DFT results

Crystal; Symmetry; Functional; Result
PbGaTaO5; C2/c; r2SCAN meta-GGA; "mean Bader charge on lead atoms 1.49 e; mean Bader charge on gallium atoms 1.96 e; mean Bader charge on tantalum atoms 3.06 e; mean Bader charge on oxygen atoms -1.30 e"
Ba₃Cd₄La; P4/mmm; r2SCAN meta-GGA; "mean Bader charge on barium atoms 1.07 e; mean Bader charge on lanthanum atoms 1.18 e; mean Bader charge on cadmium atoms -1.10 e"
Pd₂Ti; Immm; r2SCAN meta-GGA; "mean Bader charge on titanium atoms 1.54 e; mean Bader charge on palladium atoms -0.77 e"
As₄CdGa₄Se; R3m; r2SCAN meta-GGA; "mean Bader charge on cadmium atoms 0.71 e; mean Bader charge on gallium atoms 0.78 e; mean Bader charge on arsenic atoms -0.75 e; mean Bader charge on selenium atoms -0.82 e"
Bi₂MgMnO₆; R3; r2SCAN+U; "mean Bader charge on bismuth atoms 1.95 e; mean Bader charge on magnesium atoms 1.76 e; mean Bader charge on manganese atoms 2.01 e; mean Bader charge on oxygen atoms -1.28 e"
C₁₂H₁₀AgN₃O₅; C2; r2SCAN+rVV10; "mean Bader charge on silver atoms 0.63 e; mean Bader charge on carbon atoms 0.34 e; mean Bader charge on oxygen atoms -0.82 e; mean Bader charge on nitrogen atoms -0.58 e; mean Bader charge on hydrogen atoms 0.12 e"
PdTaTe₂; P2₁/c; r2SCAN+rVV10; "mean Bader charge on palladium atoms -0.54 e; mean Bader charge on tantalum atoms 1.27 e; mean Bader charge on tellurium atoms -0.37 e"
GeScTa; I4/mmm; r2SCAN meta-GGA; "mean Bader charge on scandium atoms 1.51 e; mean Bader charge on tantalum atoms 0.30 e; mean Bader charge on germanium atoms -1.82 e"
Cl₄CrLi; Imma; r2SCAN+U; "mean Bader charge on lithium atoms 0.91 e; mean Bader charge on chromium atoms 1.66 e; mean Bader charge on chlorine atoms -0.64 e"
Ag3F5; C2/m; r2SCAN meta-GGA; "mean Bader charge on silver atoms 1.12 e; mean Bader charge on fluorine atoms -0.67 e"
Cu₂Ge₂Tb; I4/mmm; r2SCAN meta-GGA; "mean Bader charge on terbium atoms 1.60 e; mean Bader charge on copper atoms -0.16 e; mean Bader charge on germanium atoms -0.65 e"
Al₂FeNi; P4/mmm; r2SCAN meta-GGA; "mean Bader charge on iron atoms -1.84 e; mean Bader charge on nickel atoms -1.73 e; mean Bader charge on aluminum atoms 1.79 e"